Simulation summary

Task: estimate the r2SCAN with HSE06 band edges result for N_O in Y2Mo3O12 (yttrium molybdate) (P-42_1m) (4e site (0.37, 0.87, 0.69)).
Answer: (0/+1) donor level above the valence band 0.93 eV, (0/+1) donor level below the conduction band 4.09 eV, (-1/0) acceptor level above the valence band 2.40 eV and (-1/0) acceptor level below the conduction band 2.62 eV

Q: What does DFT-r2SCAN give for N_O-Al_Si in alpha-quartz silica (P3_221)?
A: The (0/+1) donor level above the valence band is 0.45 eV, the (-1/0) acceptor level above the valence band is 2.24 eV and the (-2/-1) double acceptor level above the valence band is 4.72 eV.

Task: estimate the DFT-HSE06 result for Ba on K's site in KNa2BO3 (Pmmn).
Answer: (0/+1) donor level above the valence band 4.51 eV and (0/+1) donor level below the conduction band 0.17 eV

Task: estimate the DFT-HSE06 result for Y_Mo in Y2MoO3(SeO3)3 (P-1).
Answer: (-1/+2) transition level above the valence band 1.75 eV, (-1/+2) transition level below the conduction band 2.43 eV, (-3/-1) transition level above the valence band 3.02 eV and (-3/-1) transition level below the conduction band 1.16 eV

Q: What does DFT-HSE06 give for v_O in LuBiO3 (Pnma) (Wyckoff position 8d at (0.18, 0.56, 0.67)) (remark: further charges may be stable)?
A: The (0/+2) transition level above the valence band is 2.10 eV and the (0/+2) transition level below the conduction band is 1.86 eV.

Q: What does r2SCAN with HSE06 band edges give for Er_Ba in BaAlNbO5 (C2/c) (remark: further charges may be stable; 4f levels left out)?
A: The (0/+1) donor level above the valence band is 3.86 eV and the (0/+1) donor level below the conduction band is 0.62 eV.

Q: What does DD-RSH-CAM give for v_Ag in AgGaGeS4 (AGGS) (I-4) (remark: further charges may be stable)?
A: The (-1/+1) transition level above the valence band is 0.57 eV and the (-1/+1) transition level below the conduction band is 3.16 eV.

Q: What does DD-RSH-CAM give for Li_Cd in Mg3CdTe4 (P-4m2) (remark: further charges may be stable)?
A: The (-1/+1) transition level above the valence band is 0.67 eV and the (-1/+1) transition level below the conduction band is 2.72 eV.

Task: estimate the DFT-HSE06 result for v_Si-B_Si in 3C-silicon carbide (remark: B_Si–v_Si can rearrange into a lower defect).
Answer: (-2/-1) double acceptor level above the valence band 1.85 eV and (-2/-1) double acceptor level below the conduction band 0.38 eV

Task: estimate the DFT-HSE06 result for O vacancy in NaBa3TaO6 (R-3c) (remark: further charges may be stable).
Answer: (+1/+2) double donor level above the valence band 3.08 eV, (+1/+2) double donor level below the conduction band 1.84 eV, (0/+1) donor level above the valence band 4.13 eV and (0/+1) donor level below the conduction band 0.79 eV

Task: estimate the DFT-HSE06 result for Ni_i in melt-quenched amorphous Ta2O5 (average over sites) (remark: this method failed its lab check; a learned potential made the glass).
Answer: (+2/+3) triple donor level above the valence band 0.82 eV, (+2/+3) triple donor level below the conduction band 4.06 eV, (+1/+2) double donor level above the valence band 3.25 eV, (+1/+2) double donor level below the conduction band 1.63 eV, (0/+1) donor level above the valence band 4.57 eV and (0/+1) donor level below the conduction band 0.32 eV

Task: estimate the r2SCAN with HSE06 band edges result for N_S in CaGa2S4 (calcium thiogallate) (Fddd) (Wyckoff position 32h (0.0, 0.34, 0.5)).
Answer: (-1/0) acceptor level above the valence band 0.91 eV and (-1/0) acceptor level below the conduction band 3.04 eV

Task: estimate the r2SCAN with HSE06 band edges result for Li_Cd in Cd3(AsO4)2 (cadmium arsenate) (P2_1/c) (4e site (0.36, 0.69, 0.63)) (remark: further charges may be stable).
Answer: (-1/0) acceptor level above the valence band 1.16 eV and (-1/0) acceptor level below the conduction band 2.34 eV

Task: estimate the DFT-HSE06 result for vanadium at the Zn position in ZnO (zinc oxide) (P6_3mc) (2b position, fractional coordinates 1/3, 2/3, 0.83) (remark: further charges may be stable).
Answer: (+2/+3) triple donor level above the valence band 0.47 eV, (+2/+3) triple donor level below the conduction band 1.97 eV, (+1/+2) double donor level above the valence band 1.22 eV and (+1/+2) double donor level below the conduction band 1.22 eV

Task: estimate the DFT-HSE06 result for v_F in YOF (yttrium oxyfluoride) (P2_1/c) (remark: further charges may be stable).
Answer: (0/+1) donor level above the valence band 4.45 eV, (0/+1) donor level below the conduction band 2.21 eV, (-1/0) acceptor level above the valence band 5.44 eV and (-1/0) acceptor level below the conduction band 1.22 eV

Task: estimate the DFT-r2SCAN result for N_O-Ge_Y in cubic yttrium oxide (Ia-3) (remark: Ge_Y–N_O(+5) may not be converged).
Answer: (+4/+5) transition level above the valence band -0.49 eV

Task: estimate the DFT-r2SCAN result for F_i-C_O in monoclinic zirconia (remark: C_O–F_i(+3) can rearrange into a lower defect; C_O–F_i(+2) can rearrange into a lower defect; C_O–F_i can rearrange into a lower defect).
Answer: (+2/+3) triple donor level above the valence band 2.18 eV

Q: What does DFT-HSE06 give for Zr_Al-Si_Al in α-alumina?
A: The (0/+2) transition level above the valence band is 5.40 eV, the (0/+2) transition level below the conduction band is 2.70 eV, the (-2/0) transition level above the valence band is 7.37 eV and the (-2/0) transition level below the conduction band is 0.73 eV.

Q: What does r2SCAN+rVV10 with HSE06 band edges give for Sb_Se in orthorhombic antimony selenide (Pnma) (4c position, (x, y, z) = (0.37, 0.25, 0.55))?
A: The (-1/+1) transition level above the valence band is 0.73 eV and the (-1/+1) transition level below the conduction band is 0.68 eV.

Task: estimate the DD-RSH-CAM result for v_O in C3H3InO6 (indium formate) (P6_3) (6c position, (x, y, z) = (0.15, 0.54, 0.93)).
Answer: (0/+2) transition level above the valence band 4.43 eV and (0/+2) transition level below the conduction band 5.50 eV

Q: What does r2SCAN with HSE06 band edges give for Cr_Sn in In4Sn3O12 (P1) (on the 1a site, fractional coordinates 0.4, 0.69, 0.86)?
A: The (+1/+2) double donor level above the valence band is 1.40 eV, the (+1/+2) double donor level below the conduction band is 1.34 eV, the (0/+1) donor level above the valence band is 1.81 eV, the (0/+1) donor level below the conduction band is 0.93 eV, the (-1/0) acceptor level above the valence band is 2.43 eV and the (-1/0) acceptor level below the conduction band is 0.32 eV.

Task: estimate the r2SCAN with HSE06 band edges result for H_i in AgCuAl2S4 (I-42m).
Answer: (-1/+1) transition level above the valence band 1.22 eV and (-1/+1) transition level below the conduction band 1.36 eV

Q: What does DFT-HSE06 give for v_P-Si_In in cubic indium phosphide (F-43m)?
A: The (+2/+3) triple donor level above the valence band is 0.05 eV, the (+2/+3) triple donor level below the conduction band is 1.30 eV, the (+1/+2) double donor level above the valence band is 0.69 eV, the (+1/+2) double donor level below the conduction band is 0.66 eV, the (0/+1) donor level above the valence band is 0.77 eV and the (0/+1) donor level below the conduction band is 0.58 eV.

Q: What does DFT-HSE06 give for Sb_Co in CoSbS3 (Pnma)?
A: The (+1/+2) double donor level above the valence band is 0.48 eV and the (+1/+2) double donor level below the conduction band is 0.57 eV.

Q: What does DFT-HSE06 give for Ni_Y in xenotime yttrium phosphate (I4_1/amd)?
A: The (0/+1) donor level above the valence band is 0.03 eV, the (0/+1) donor level below the conduction band is 7.79 eV, the (-1/0) acceptor level above the valence band is 0.63 eV, the (-1/0) acceptor level below the conduction band is 7.20 eV, the (-2/-1) double acceptor level above the valence band is 5.52 eV and the (-2/-1) double acceptor level below the conduction band is 2.30 eV.

Task: estimate the r2SCAN with HSE06 band edges result for H_i in CaMgSi (calcium magnesium silicide) (Pnma) (remark: further charges may be stable).
Answer: (-1/+1) transition level above the valence band 0.01 eV and (-1/+1) transition level below the conduction band 0.28 eV

Task: estimate the DFT-HSE06 result for Pt_i in melt-quenched amorphous La2Si2O7 (average over sites) (remark: this method failed its lab check; a learned potential made the glass).
Answer: (0/+1) donor level above the valence band 2.30 eV, (0/+1) donor level below the conduction band 3.53 eV, (-1/0) acceptor level above the valence band 4.84 eV and (-1/0) acceptor level below the conduction band 0.99 eV

Task: estimate the r2SCAN with HSE06 band edges result for H_i in NdCuS2 (P2_1/c) (remark: 4f levels left out).
Answer: (-1/+1) transition level above the valence band 1.16 eV and (-1/+1) transition level below the conduction band 0.91 eV

Q: What does DFT-HSE06 give for N_Ge in Ba2Ge (Pnma) (remark: further charges may be stable)?
A: The (0/+1) donor level above the valence band is 0.31 eV and the (0/+1) donor level below the conduction band is 0.00 eV.

Q: What does DD-RSH-CAM give for interstitial H in CaMgSe2 (R-3m)?
A: The (-1/+1) transition level above the valence band is 2.07 eV and the (-1/+1) transition level below the conduction band is 1.86 eV.

Q: What does r2SCAN+rVV10 with HSE06 band edges give for O_Sb in Ga4GeSb2Te (I-42m)?
A: The (-1/+1) transition level above the valence band is 0.30 eV and the (-1/+1) transition level below the conduction band is 0.61 eV.

Q: What does r2SCAN with HSE06 band edges give for Mg_Cu in CuZn2AlSe4 (I-42m)?
A: The (0/+1) donor level above the valence band is 2.21 eV and the (0/+1) donor level below the conduction band is 0.02 eV.